DFT results

cubic Fr2MoAuI6 [Fm-3m, cubic] by HSE06 -> unit-cell volume (Z = 4) 1616 Å³
Zr3Be3Si2B [P-62m] by r2SCAN -> unit-cell volume (9 atoms) 122.6 Å³
tetragonal iron(II) aluminate (FeAl2O4) [I4_1/amd, tetragonal] by r²SCAN+U -> unit-cell volume (28 atoms) 271.0 Å³
Ti5W4 [P-3m1] by r²SCAN+SOC -> unit-cell volume (Z = 1) 145.7 Å³
trigonal Na2InScO4 [P-3m1, trigonal] by PBE -> unit-cell volume 120.6 Å³, number of formula units Z 1, volume per atom 15.08 Å³
hexagonal close-packed aluminum by PBE+rVV10L -> unit-cell volume 33.12 Å³, number of atoms in the cell 2, volume per atom 16.56 Å³
rock-salt AgF [Fm-3m] by PBEsol -> unit-cell volume (8 atoms) 116.8 Å³, volume per atom 14.60 Å³
rhombohedral nickel(II) oxide (NiO) [R-3m, rhombohedral] by LDA -> unit-cell volume (hexagonal axes) 50.37 Å³, number of formula units Z 3, volume per atom 8.395 Å³